HSE06 with spin-orbit coupling run on Bi4Se2S (R-3m) finished: energy gap Eg from HSE06 with spin-orbit interaction = 0.00 eV, topological energy gap from the HSE06 hybrid functional = 0.00 eV